First-principles data

| compound | space group | system | method | thermoelectric power (TEP) at 900 K with doping of 1e+18 per cubic centimetre [uV/K] | thermoelectric power (TEP) at 900 K with doping of 1e+19 per cubic centimetre [uV/K] | thermoelectric power (TEP) at 900 K with doping of 1e+20 per cubic centimetre [uV/K] |
|---|---|---|---|---|---|---|
| rhombohedral YScIn2O6 | R3 | mobile electrons | HSE06 with spin–orbit coupling | -515 | -319 | -141 |